Simulation summary

Formula	Space group	Functional	Result
monoclinic CuNbO3	C2/m, monoclinic	r²SCAN+U	cell volume 550.0 Å³; number of formula units Z 8
orthorhombic Li7Fe9O16	P222, orthorhombic	r²SCAN+U	cell volume 291.8 Å³; number of formula units Z 1
orthorhombic YSc2P2S	Immm, orthorhombic	PBEsol	cell volume (Z = 2) 228.7 Å³
Ag	-	PBE0	cell volume (4 atoms) 70.72 Å³
ScLaCuGa	F-43m	PET-MAD-S 1.6 (machine-learned potential)	cell volume 350.5 Å³; number of atoms in the cell 16; volume per atom 21.91 Å³
InBSbP	P3m1	PET-OMAD-S (machine-learned potential)	cell volume 78.12 Å³; number of formula units Z 1
orthorhombic Nb2Ti3N5	Immm, orthorhombic	PBEsol	cell volume 196.0 Å³; number of atoms in the cell 20; volume per atom 9.800 Å³
rhombohedral AsSbSTe2	R3m, rhombohedral	PBE+D3(BJ)	cell volume (hexagonal axes) 397.1 Å³; number of formula units Z 3; volume per atom 26.47 Å³